First-principles data

zinc-blende InSb / r2SCAN / net magnetic moment: 0.00 μB/formula unit
Ga3 Ir2 Pd1 Ti3 (#189) / r2SCAN / magnetic moment: 0.00 μB per formula unit
Al1 Cu3 Rh8 Sn4 (#221) / r2SCAN / magnetic moment: 0.00 μB/formula unit
V3Ga2N (P4132) / r2SCAN+rVV10 / total magnetic moment per formula unit: 0.00 μB
Mn3 Ni12 Si1 (#123) / r2SCAN / total magnetic moment: 17.31 μB per formula unit
Co1 Ge1 Rh2 (#139) / HSE06 / total magnetic moment per formula unit: 2.35 μB
Mn1 O7 Rb1 Ta2 (#26) / r2SCAN (remark: another spin order may be lower) / net moment per formula unit: 4.00 μB
Mn1 Pt2 Ta1 (#139) / r2SCAN (remark: other calculations of this phase find no net moment) / total magnetic moment per formula unit: 3.29 μB